Computed values

r²SCAN+rVV10 with HSE06 band edges predicts that orthorhombic Sr3P4(110) covered by orthorhombic Sr3Sn2O7(100) has a band offset VBM(Sr3Sn2O7) − VBM(Sr3P4) of -2.32 eV and a band offset CBM(Sr3Sn2O7) − CBM(Sr3P4) of 0.31 eV. r²SCAN with HSE06 band edges predicts that chlorine replacing oxygen in Föppl-structure Li2O2 has a (0/+1) CTL above the VBM of 0.87 eV, a (0/+1) CTL below the CBM of 3.57 eV, a (-1/0) CTL above the VBM of 2.25 eV and a (-1/0) CTL below the CBM of 2.19 eV. r²SCAN+rVV10 gives Fr2Mg3S4 in Ibam a mean Bader charge on francium atoms of 0.82 e, a mean Bader charge on magnesium atoms of 1.66 e and a mean Bader charge on sulfur atoms of -1.66 e. r²SCAN predicts that Hf3Au4Si2 in P-62m has a Hf-5d N(E_F) per eV per Hf atom of 0.65, an Au-5d N(E_F) per eV per Au atom of 0.091 and a Si-3p N(E_F) per eV per Si atom of 0.096. rVV10 predicts that C12H4F4Cl2O2 in P-1 (at 4 GPa) has an average volume per atom of 10.3 Å^3/atom. HSE predicts that La2FeGeO6 in P-1 has a max. abs. magnetic moment per Fe atom (within atomic spheres) of 3.41 μB. r²SCAN gives hafnium indium nitride (Hf5In2N3) in R-3m a D_calc of 12.34 g cm⁻³, an average nearest-neighbor distance of 2.417 Å, a lattice parameter a of 3.213 Å, a c-axis lattice parameter of 52.58 Å and an avg. NN distance at the In site (12 neighbors) of 3.144 Å. r²SCAN with HSE06 band edges predicts that a lithium interstitial in lithium niobium oxide (Li3NbO4) in P2/c (remark: further charges may be stable) has a number of unpaired electrons per defect of charge +1 of 0.00 and a number of unpaired electrons per defect of charge 0 of 1. r²SCAN predicts that amorphous iron-silicon (55 at.% Fe and 45 at.% Si) (remark: a learned potential made the glass; some cells are partly ordered) has an isochoric specific heat capacity from harmonic phonons at 100 K of 0.248 J/g·K, an isochoric specific heat capacity from harmonic phonons at 150 K of 0.366 J/g·K, an isochoric specific heat capacity from harmonic phonons at 200 K of 0.436 J/g·K, an isochoric specific heat capacity from harmonic phonons at 250 K of 0.478 J/g·K, an isochoric specific heat capacity from harmonic phonons at 300 K of 0.504 J/g·K and an isochoric specific heat capacity from harmonic phonons at 400 K of 0.533 J/g·K. r²SCAN gives Sr2NiFeO6 in Fm-3m a T_C of 643 K, a magnetic ordering temperature in the mean-field approximation of 745 K, a Curie–Weiss temperature of 745 K and a total magnon bandwidth W_mag of 120 meV. r²SCAN predicts that tantalum niobium oxide (TaNbO5) in P-1 has a r2SCAN high-frequency relative permittivity of 5.41. r²SCAN+U gives MnO7P2 in P-1 an average QTAIM atomic volume of Mn of 6.5 Å^3, an average QTAIM atomic volume of P of 2.8 Å^3 and an average QTAIM atomic volume of O of 14.6 Å^3. r²SCAN+rVV10 gives a cubic HfW2(111)/hexagonal BeO(0001)A junction (remark: this method failed a lab check: work of separation) a work of separation of 3.16 J/m². r²SCAN gives RhIr2Te6 in C2/m a mean Bader charge on rhodium atoms of -0.19 e, a mean Bader charge on iridium atoms of -0.40 e and a mean Bader charge on tellurium atoms of 0.17 e. r²SCAN predicts that CdZn4O5 in Cmc21 has an elastic shear modulus of 35 GPa and a modulus of elasticity in tension of 98 GPa. r²SCAN predicts that scandium rhenium boride (ScRe2B4) in Immm has a net magnetization of 0.00 μ_B/atom. r²SCAN + spin-orbit coupling predicts that electron carriers in scandium telluride (Sc2Te3) in R-3 (remark: The undoped crystal's own electrons and holes change the coefficient by 10 μV/K or more up to 10¹⁹ per cm³ at 300 K, up to 10²⁰ at 600 K and up to 10²⁰ at 900 K, and the second set's often at heavier doping and lower temperature too. Those values, of which some even have their sign reversed, hang on the gap, and on giving electrons and holes the same relaxation time. r2SCAN usually makes a gap too narrow. HSE06 gives these bands a gap of 0.56 eV) has a Seebeck coefficient at 300 K and a carrier concentration of 1e+18 cm⁻³ of -139 μV K⁻¹, a Seebeck coefficient at 300 K and a carrier concentration of 1e+19 cm⁻³ of -458 μV K⁻¹, a Seebeck coefficient at 300 K and a carrier concentration of 1e+20 cm⁻³ of -273 μV K⁻¹ and a Seebeck coefficient at 300 K and a carrier concentration of 1e+21 cm⁻³ of -77 μV K⁻¹. r²SCAN predicts that lanthanum silver zinc germanide (La2AgZn3Ge4) in P-4m2 has an interband part of Im ε(ω) at a photon energy of 3 eV of 17 and an interband part of Im ε(ω) at a photon energy of 5 eV of 7.5. r²SCAN gives the Rh-Ga compound Rh7Ga3 in C2/m a color coordinate L* of 84, a CIELAB a* of -1, a b* coordinate in CIELAB colour space of 1 and a metric chroma C*_ab of 1. r²SCAN predicts that ordered Na2ZnSn0.5Ge0.5 in Amm2 has a mean Bader charge on sodium atoms of 0.79 e, a mean Bader charge on zinc atoms of -0.24 e, a mean Bader charge on tin atoms of -1.36 e and a mean Bader charge on germanium atoms of -1.33 e. r²SCAN predicts that the Mn-Rh-Zn compound MnRh5Zn4 in P4/mmm has a relative change in magnetic moment per unit volumetric strain, (dM/M)/(dV/V) of 0.71 and a bulk modulus of 190 GPa. r²SCAN gives Cu3GaSe4 in I-42m an unscreened Drude ħω_p of 3.65 eV, a lowest plasmon frequency of 1.91 eV, a width of the transparency window above the plasmon of 0.41 eV, a solar absorptivity of the opaque material of 52 %, a daylight transmittance of a 10 nm film of 89 % and a spectral width of the indefinite-permittivity range of 0.00 eV. r²SCAN+rVV10 gives AsLa7S5 in Cmcm an enthalpy of formation of -2.14 eV atom⁻¹. r²SCAN gives barium tin oxide (Ba3Sn2O7) in Cmmm an average volume per atom of 15.7 Å^3/atom. r²SCAN+rVV10 predicts that CH2ClHgN5 in P21/c has a η of the EFG at C of 0.61, a principal component of the electric field gradient at the chlorine site of -4.50 ×10²¹ V/m², a η of the EFG at Cl of 0.77, an absolute value of the nuclear quadrupole coupling constant of chlorine of 8.89 MHz and a highest nuclear quadrupole resonance frequency of chlorine of 4.86 MHz. GGA-PBEsol gives the (100) surface of Hf6CN5 in C2/m (6.8 Å film) an average nearest-neighbor distance of 2.195 Å, a slab thickness between the outermost nuclei of 4.673 Å and a shortest interatomic distance of 2.119 Å. r²SCAN predicts that Ni3Te2 in R32 has a color coordinate L* of 81, a CIELAB a* of -1, a b* coordinate in CIELAB colour space of 7 and a metric chroma C*_ab of 7. GGA-PBEsol predicts that lanthanum aluminum iron oxide (La2AlFeO6) in R-3m (2 + 2 superlattice) has an electronic DOS in a window of about ±0.4 eV centered on the Fermi energy of 0.264 states/eV per atom, a spin polarization near E_F of -63.03 % and a largest single-site spin moment (m_max) of 2.564 μB. HSE gives calcium tin oxide (Ca2SnO4) in Pbam (+3% biaxial strain in the (001) plane, other dimensions held) a computed lowest direct band-gap energy E_dir of 4.316 eV, a strain energy E_s of 20.92 meV/atom and an average in-plane stress (tensile positive) of 7.970 GPa. Measurements on unstrained Ca2SnO4 (Pbam) find a band gap of 5.05 eV. GGA-PBEsol predicts that AgAuCuSbTe4 in P222 has an elastic-constant Debye temperature T_D of 183.6 K. r²SCAN gives the (0001) surface of aluminum niobium oxide (Al2Nb6O11) in P-3m1 an E_vac − E_VBM of 4.03 eV. r²SCAN+rVV10 predicts that AgCuHgGeSe4 in I-4 has a second-order elastic constant C16 of -0.6 GPa.